Formula; Symmetry; System; Method; Remark; Result
Al4Au8Y; C2/m, #12; neutral interstitial carbon atom, 26-atom cell, from the pure elements; PET-MAD-S 1.6 (machine-learned potential); -; defect formation enthalpy ΔHf 3.1 eV
Ba3Ag2Te4; C2/m; -; r2SCAN with spin–orbit coupling; -; undoped thermopower S at 900 K with relaxation time inversely proportional to the DOS -371 μV/K
La6InAl; P4/mmm; -; r2SCAN; -; "NN La–Al separation 3.52 Å; smallest lanthanum–lanthanum separation d_min 3.52 Å; NN La–In separation 3.56 Å"
CrCu2S4 in bilayer form; -; -; r2SCAN+rVV10; -; "out-of-plane interlayer force constant per unit area 63.4 GPa/nm; ks 25.4 GPa/nm; interlayer distance between facing atomic planes 2.434 Å"
Al2GeSe; I-42d; electrons; HSE06 with spin–orbit coupling; -; "maximum power factor divided by relaxation time at 300 K 6.8 ×10¹⁰ W/(m K² s); maximum power factor divided by relaxation time at 600 K 21 ×10¹⁰ W/(m K² s); maximum power factor divided by relaxation time at 900 K 47 ×10¹⁰ W/(m K² s)"
YLu2SiC; Cmcm, #63; -; r2SCAN; -; volume 21 Å³ per atom
OsRbCsO4; I-4, #82; -; r2SCAN+rVV10; -; "me* (∥ ab) 5.7 m_0; effective mass of electrons along the crystallographic c axis 2.6 m_0"
Mo4U2K6O21; P-1, #2; -; r2SCAN; -; "formation energy relative to the convex hull 0.0 meV atom⁻¹; atomization energy per atom 5.51 eV atom⁻¹; mass per unit volume 3.94 g cm⁻³; SOC-corrected formation energy -2.537 eV atom⁻¹"
CoCu2Sr2O2S2; I4/mmm, #139; -; r2SCAN; -; "ab-plane hole mass 1.8 m_0; mh* along c 2.8 m_0"
BiAgBaTe3; P2_1/m, #11; -; HSE06 with spin–orbit coupling; -; "intrinsic σ/τ at 300 K 0.00013 ×10¹⁸ per Ω m s; intrinsic σ/τ at 600 K 0.054 ×10¹⁸ per Ω m s; intrinsic σ/τ at 900 K 0.44 ×10¹⁸ per Ω m s"
CdAg2GeSe3Te; Cm, #8; +0.5% uniaxial strain along [100]; HSE06; -; "calculated min. direct gap 0.742 eV; energy difference ΔE with respect to the unstrained lattice 0.092 meV atom⁻¹; σ (uniaxial, tension positive) 0.231 GPa"
CrCuKSe2S; P2_1/m, #11; -; r2SCAN; -; net magnetic moment μ 0.4 μB per atom
PNF2; Cmc2_1, #36; (110) surface plane, top layer F, then F and P; r2SCAN+rVV10; -; directionally averaged tensile surface stress 0.1 N/m
YTm2Cs3S6; C2/m, #12; -; r2SCAN+rVV10; -; "hole effective mass along b 0.70 m_0; mh* along a 0.70 m_0; out-of-plane hole effective mass (⊥ ab) 5.0 m_0"
AlRbCs2Sb2; Ibam, #72; -; r2SCAN+rVV10; -; "stiffness matrix element C11 18.7 GPa; stiffness matrix element C12 8.7 GPa; stiffness matrix element C13 5.6 GPa; stiffness matrix element C22 28.7 GPa; stiffness matrix element C23 9.9 GPa; stiffness matrix element C33 37.9 GPa"
NiSnBi; R-3m; 119Sn Mössbauer spectrum; r2SCAN+rVV10; -; "δ(Sn) relative to CaSnO3 or SnO2 1.79 mm/s; ΔEQ(Sn) -0.56 mm/s; Sn-site Vzz 6.81 ×10²¹ V/m²; asymmetry parameter of the electric field gradient at Sn 0.00"
Sr4Pd2Au; R3m; R3m order with 50% unlike pairs; PBEsol; -; "electronic DOS in a window of about ±0.4 eV centered on the Fermi energy 0.535 states/eV per atom; E − E(R-3m order, 100% unlike pairs) -8.880 meV atom⁻¹"
AgGaSe2 (silver gallium selenide); P-4m2, #115; -; r2SCAN with spin–orbit coupling; -; "valence-band spin splitting Δv 0.00 meV; valence-band spin-splitting coefficient α 0.29 eV Å; conduction-electron spin splitting 0.00 meV; spin-splitting parameter α of the conduction band 0.41 eV Å"
Na2B2O4(OH)4·6H2O; P-1, #2; negative charge carriers (e⁻); HSE06 with spin–orbit coupling; -; "Seebeck coefficient (1e+18 cm⁻³ doping, 300 K) -591 μV/K; Seebeck coefficient (1e+19 cm⁻³ doping, 300 K) -394 μV/K; Seebeck coefficient (1e+20 cm⁻³ doping, 300 K) -204 μV/K; Seebeck coefficient (1e+21 cm⁻³ doping, 300 K) -62 μV/K"
Fe2As2O7; C2/m, #12; -; PET-OMat-S (machine-learned potential); doubtful: it relaxed to a cell whose proportions differ from the given one's by over 8%; lowest ω_opt(Γ) (< 0 if imaginary) -98.41 cm-1
Pt3ScLa2Si4; P-4m2, #115; -; r2SCAN; -; "plasma frequency 3.59 eV; √⟨v_F²⟩ 4.91 ×10⁵ m/s; resistivity–mean free path product (ρλ) 19.6 ×10⁻¹⁶ Ω m²; ωp,min 1.88 eV; max. plasma freq. 4.20 eV; ρ0λ along the best axis 14.7 ×10⁻¹⁶ Ω m²"
layered lithium iron(III) oxide; -; -; r2SCAN+U; -; "Li-site Vzz 0.048 ×10²¹ V/m²; asymmetry parameter of the electric field gradient at Li 0.00; abs(CQ) for Li 0.046 MHz; highest Li NQR frequency 0.023 MHz; Fe-site Vzz 1.30 ×10²¹ V/m²; asymmetry parameter of the electric field gradient at Fe 0.00"
potassium fluoride (100)/AlGa3N4(010) [wurtzite (11-20)] interface; -; -; r2SCAN+rVV10; -; "work per unit area to separate the interface into two free surfaces 1.05 J/m²; shortest nearest-neighbor distance across the interface 1.82 Å; interface dipole potential -3.44 eV"
Zn3Pt2Sr; P6/mmm, #191; -; HSE06; -; lowest ω_opt(Γ) (< 0 if imaginary) 79.98 cm-1
NpZnPb2S5; Cmc2_1, #36; -; r2SCAN; -; "magnitude of the Np spin magnetic moment with spin-orbit coupling 2.78 μB; net μ_spin (SOC) 2.87 μB per formula unit"
Rb2PaU3O12; R-3m; -; r2SCAN; -; spin polarization of the current 100 %
K2NiF4-type calcium orthogermanate; I4/mmm, #139; interstitial germanium; r2SCAN with HSE06 band edges; -; "ZPL energy for hole capture by the -1 charge state 3.57 eV; relaxation energy E_rel (hole capture, initial charge -1) 1.34 eV; average phonon energy for hole capture in charge state -1 48 meV; Huang–Rhys factor S (lower bound, hole capture, q = -1) 27.9; classical hole capture barrier (q = -1) 0.93 eV; PL band maximum ħω_max for radiative capture of a VBM hole in charge state -1 2.23 eV"
Be12MgC5N2; R-3m, #166; -; r2SCAN; -; volume 7 Å³ per atom
GaTi2N; P6_3/mmc, #194; -; HSE06+D3; -; "effective isotropic shear modulus μ 143 GPa; isotropic modulus of elasticity E 346 GPa; Poisson's ratio of a randomly oriented polycrystal 0.211; elastic tensor component C11 387 GPa; elastic tensor component C12 95.6 GPa; elastic tensor component C13 118 GPa"
SnZrCrO6; P4_2nm, #102; at 600 K; r2SCAN+U; -; "median free path of the heat carriers 11 nm; thermal-conductivity-weighted median phonon group velocity 3.5 km/s; median heat-carrier lifetime 2.6 ps"
C14H12Co3N2O12; P-1; -; r2SCAN+rVV10; -; "density-of-states mass of conduction electrons 3.1 m_0; 300 K effective density of conduction-band states NC 1.3e+20 cm^-3; E(next same-spin CB) − E(lowest CB) 0.11 eV; absolute energy difference between the majority- and minority-spin conduction band edges 0.32 eV; density-of-states mass md* for holes 12 m_0; effective density of states in the valence band at 300 K 9.8e+20 cm^-3"
La8As3Se4; C2/m, #12; -; r2SCAN+rVV10; -; "NN La–As separation 3.01 Å; NN La–Se separation 3.02 Å"